DFT results

Tl3VSe2S2 in Fmm2, orthorhombic | r²SCAN+rVV10 | formation enthalpy: -0.7 eV per atom
Ba2SrAl2MoO9 in P-3m1, trigonal | rMS-RPBEl | formation enthalpy: -2.6 eV per atom
Pb2SnSTe2 in P-3m1, trigonal | PET-OMat-S (machine-learned potential) | formation enthalpy: -0.4 eV per atom
TiGaRuIr in R-3m, rhombohedral, 2 + 2 superlattice | vdW-DF2 (remark: doubtful: it includes the strain energy of another functional's geometry) | formation enthalpy: -0.5 eV per atom